formula	symmetry	functional	E_above_hull [meV/atom]	E_coh per atom [eV atom⁻¹]	N(EF) [per eV per atom]	γ_band [mJ/(mol K²)]	ρ [g/cc]
Zn5Pd4Ca2	Fmmm	r2SCAN	40	3.11	0.32	8.2	6.86